Compound, Space group, System, Functional, Phonon frequency at 50% of cumulative κ_lat (grain size 100 nm) [cm-1], Phonon frequency at 90% of cumulative κ_lat (grain size 100 nm) [cm-1]
TlTaWO₆, "Ima2, no. 46", at T = 300 K, DFT-r2SCAN, 103, 384